Ca2Mn2Si2C in C2/m, no. 12 / DFT-r2SCAN / field gradient Vzz (Ca) -0.63 ×10²¹ V/m² / field gradient's asymmetry (Ca) 0.94 / quadrupole coupling size (Ca) 0.617 MHz / highest NQR line (Ca) 0.120 MHz / field gradient Vzz (Mn) 2.03 ×10²¹ V/m² / field gradient's asymmetry (Mn) 0.45
lanthanum dioxide carbonate in Ama2, no. 40 / DFT-r2SCAN / field gradient Vzz (La) -7.46 ×10²¹ V/m² / field gradient's asymmetry (La) 0.31 / quadrupole coupling size (La) 37.2 MHz / highest NQR line (La) 7.89 MHz / field gradient Vzz (C) 2.96 ×10²¹ V/m² / field gradient's asymmetry (C) 0.13
Hf2AlGe in P21/m / DFT-r2SCAN / field gradient Vzz (Al) -1.52 ×10²¹ V/m² / field gradient's asymmetry (Al) 0.85 / quadrupole coupling size (Al) 5.40 MHz / highest NQR line (Al) 1.46 MHz / field gradient Vzz (Ge) 1.81 ×10²¹ V/m² / field gradient's asymmetry (Ge) 0.18
GdTiSbO6 in P312, no. 149 / DFT-r2SCAN / field gradient Vzz (O) 6.23 ×10²¹ V/m² / field gradient's asymmetry (O) 0.51 / quadrupole coupling size (O) 3.86 MHz / highest NQR line (O) 1.11 MHz
CdPaCl6 in R-3, no. 148 / r2SCAN+rVV10 / field gradient Vzz (Cd) -0.189 ×10²¹ V/m² / field gradient's asymmetry (Cd) 0.00 / field gradient Vzz (Cl) 8.11 ×10²¹ V/m² / field gradient's asymmetry (Cl) 0.36 / quadrupole coupling size (Cl) 16.0 MHz / highest NQR line (Cl) 8.18 MHz
Rb2CaI2Br2 in I4/mmm / r2SCAN+rVV10 / field gradient Vzz (Rb) -0.64 ×10²¹ V/m² / field gradient's asymmetry (Rb) 0.00 / quadrupole coupling size (Rb) 2.07 MHz / highest NQR line (Rb) 1.04 MHz / field gradient Vzz (Ca) 0.60 ×10²¹ V/m² / field gradient's asymmetry (Ca) 0.00
LaMgPd2P2 in P-3m1, no. 164 / DFT-r2SCAN / field gradient Vzz (La) 0.67 ×10²¹ V/m² / field gradient's asymmetry (La) 0.00 / quadrupole coupling size (La) 3.34 MHz / highest NQR line (La) 0.716 MHz / field gradient Vzz (Mg) 0.25 ×10²¹ V/m² / field gradient's asymmetry (Mg) 0.00
Rb3Ac3ThSe8 in R-3m, no. 166 / r2SCAN+rVV10 / field gradient Vzz (Rb) -3.12 ×10²¹ V/m² / field gradient's asymmetry (Rb) 0.04 / quadrupole coupling size (Rb) 10.1 MHz / highest NQR line (Rb) 5.03 MHz / field gradient Vzz (Ac) 14.1 ×10²¹ V/m² / field gradient's asymmetry (Ac) 0.29
La4Cu3Al in Pmm2, no. 25 / DFT-r2SCAN / field gradient Vzz (Al) 2.04 ×10²¹ V/m² / field gradient's asymmetry (Al) 0.11 / quadrupole coupling size (Al) 7.22 MHz / highest NQR line (Al) 2.16 MHz
LiSrNb2O6F in I-4m2, no. 119 / DFT-r2SCAN / field gradient Vzz (F) 2.95 ×10²¹ V/m² / field gradient's asymmetry (F) 0.00
HfAgGe in I4/mmm, no. 139 / DFT-r2SCAN / field gradient Vzz (Hf) 2.39 ×10²¹ V/m² / field gradient's asymmetry (Hf) 0.00 / quadrupole coupling size (Hf) 194 MHz / highest NQR line (Hf) 41.7 MHz / field gradient Vzz (Ag) -2.98 ×10²¹ V/m² / field gradient's asymmetry (Ag) 0.42
Zr2NiCu3Si4 in P-4m2, no. 115 / DFT-r2SCAN / field gradient Vzz (Zr) 2.08 ×10²¹ V/m² / field gradient's asymmetry (Zr) 0.16 / quadrupole coupling size (Zr) 8.84 MHz / highest NQR line (Zr) 2.64 MHz / field gradient Vzz (Ni) 0.31 ×10²¹ V/m² / field gradient's asymmetry (Ni) 0.00
(NH4)2PdCl6 in P21/c / r2SCAN+rVV10 / field gradient Vzz (N) 0.144 ×10²¹ V/m² / field gradient's asymmetry (N) 0.90 / quadrupole coupling size (N) 0.071 MHz / highest NQR line (N) 0.069 MHz
Mg2Al3MoS8 in R-3m, no. 166 / DFT-r2SCAN / field gradient Vzz (Mg) -0.27 ×10²¹ V/m² / field gradient's asymmetry (Mg) 0.00 / quadrupole coupling size (Mg) 1.28 MHz / highest NQR line (Mg) 0.383 MHz / field gradient Vzz (Al) 0.26 ×10²¹ V/m² / field gradient's asymmetry (Al) 0.94
RuSiON5H12F7 in Pc / r2SCAN+rVV10 / field gradient Vzz (O) 8.95 ×10²¹ V/m² / field gradient's asymmetry (O) 0.02 / quadrupole coupling size (O) 5.54 MHz / highest NQR line (O) 1.66 MHz
Na3NpSn2Te6 in C2/m / r2SCAN+rVV10 / field gradient Vzz (Sn) -0.79 ×10²¹ V/m² / field gradient's asymmetry (Sn) 0.24
MgMn2S4 in I41/amd, no. 141 / DFT-r2SCAN / field gradient Vzz (Mg) -0.64 ×10²¹ V/m² / field gradient's asymmetry (Mg) 0.33 / quadrupole coupling size (Mg) 3.09 MHz / highest NQR line (Mg) 0.908 MHz / field gradient Vzz (Mn) 1.35 ×10²¹ V/m² / field gradient's asymmetry (Mn) 0.50
Sc6PdZn3 in P21/m, no. 11 / DFT-r2SCAN / field gradient Vzz (Pd) -3.07 ×10²¹ V/m² / field gradient's asymmetry (Pd) 0.94 / quadrupole coupling size (Pd) 48.9 MHz / highest NQR line (Pd) 13.1 MHz
LaCo2GeP in I4mm, no. 107 / DFT-r2SCAN / field gradient Vzz (P) 5.46 ×10²¹ V/m² / field gradient's asymmetry (P) 0.00
K2NaInBr4 in P2/m, no. 10 / r2SCAN+rVV10 / field gradient Vzz (Na) 0.124 ×10²¹ V/m² / field gradient's asymmetry (Na) 0.16 / quadrupole coupling size (Na) 0.311 MHz / highest NQR line (Na) 0.156 MHz / field gradient Vzz (In) -1.07 ×10²¹ V/m² / field gradient's asymmetry (In) 0.44
Tl2InAt3 in Immm / r2SCAN+rVV10 / field gradient Vzz (Tl) 0.20 ×10²¹ V/m² / field gradient's asymmetry (Tl) 0.76 / field gradient Vzz (In) -0.21 ×10²¹ V/m² / field gradient's asymmetry (In) 0.78 / quadrupole coupling size (In) 3.90 MHz / highest NQR line (In) 0.618 MHz
Nb5Ge2As in I4/mcm / DFT-r2SCAN / field gradient Vzz (Ge) 7.72 ×10²¹ V/m² / field gradient's asymmetry (Ge) 0.53 / quadrupole coupling size (Ge) 36.6 MHz / highest NQR line (Ge) 5.96 MHz / field gradient Vzz (As) 6.26 ×10²¹ V/m² / field gradient's asymmetry (As) 0.00
Ca2MgZn4Al3 in P-4m2 / DFT-r2SCAN / field gradient Vzz (Ca) 1.08 ×10²¹ V/m² / field gradient's asymmetry (Ca) 0.56 / quadrupole coupling size (Ca) 1.07 MHz / highest NQR line (Ca) 0.221 MHz / field gradient Vzz (Mg) -0.02 ×10²¹ V/m²
RbLiZnCl4 in P21/m / r2SCAN+rVV10 / field gradient Vzz (Rb) -1.59 ×10²¹ V/m² / field gradient's asymmetry (Rb) 0.62 / quadrupole coupling size (Rb) 5.14 MHz / highest NQR line (Rb) 2.73 MHz / field gradient Vzz (Li) 0.02 ×10²¹ V/m² / field gradient's asymmetry (Li) 0.98
MgHf2FeIr2Al2 in P-4m2 / DFT-r2SCAN / field gradient Vzz (Mg) 0.22 ×10²¹ V/m² / field gradient's asymmetry (Mg) 0.00 / quadrupole coupling size (Mg) 1.07 MHz / highest NQR line (Mg) 0.322 MHz / field gradient Vzz (Hf) -7.74 ×10²¹ V/m²
C10H10Br6CuN2 in P-1, no. 2 / r2SCAN+rVV10 / field gradient Vzz (Cu) -13.4 ×10²¹ V/m² / field gradient's asymmetry (Cu) 0.07 / quadrupole coupling size (Cu) 71.2 MHz / highest NQR line (Cu) 35.6 MHz
YSc2Cu2Ga2 in R-3m, no. 166 / DFT-r2SCAN / field gradient Vzz (Y) -4.66 ×10²¹ V/m² / field gradient's asymmetry (Y) 0.00 / field gradient Vzz (Sc) 1.31 ×10²¹ V/m² / field gradient's asymmetry (Sc) 0.00 / quadrupole coupling size (Sc) 6.98 MHz / highest NQR line (Sc) 1.50 MHz
Cs2Na2NpTe4 in C2/m, no. 12 / r2SCAN+rVV10 / field gradient Vzz (Cs) -2.17 ×10²¹ V/m² / field gradient's asymmetry (Cs) 0.77 / quadrupole coupling size (Cs) 0.180 MHz / highest NQR line (Cs) 0.036 MHz / field gradient Vzz (Na) 0.22 ×10²¹ V/m² / field gradient's asymmetry (Na) 0.07
La2Pd2Pt6Sb in Amm2 / DFT-r2SCAN / field gradient Vzz (La) -7.19 ×10²¹ V/m² / field gradient's asymmetry (La) 0.74 / quadrupole coupling size (La) 35.8 MHz / highest NQR line (La) 7.23 MHz / field gradient Vzz (Pd) 6.15 ×10²¹ V/m² / field gradient's asymmetry (Pd) 0.73
CuRuF7 in Imma, no. 74 / r2SCAN+U / field gradient Vzz (Cu) 24.2 ×10²¹ V/m² / field gradient's asymmetry (Cu) 0.05 / quadrupole coupling size (Cu) 129 MHz / highest NQR line (Cu) 64.5 MHz / field gradient Vzz (Ru) -10.4 ×10²¹ V/m² / field gradient's asymmetry (Ru) 0.11
rhombohedral chromic iodide / r2SCAN+U+rVV10 / field gradient Vzz (Cr) 0.191 ×10²¹ V/m² / field gradient's asymmetry (Cr) 0.00 / quadrupole coupling size (Cr) 0.693 MHz / highest NQR line (Cr) 0.346 MHz / field gradient Vzz (I) -42.1 ×10²¹ V/m² / field gradient's asymmetry (I) 0.26
La2YP3 in P-3m1, no. 164 / r2SCAN+rVV10 / field gradient Vzz (La) -0.26 ×10²¹ V/m² / field gradient's asymmetry (La) 0.00 / quadrupole coupling size (La) 1.30 MHz / highest NQR line (La) 0.279 MHz / field gradient Vzz (Y) 0.12 ×10²¹ V/m² / field gradient's asymmetry (Y) 0.00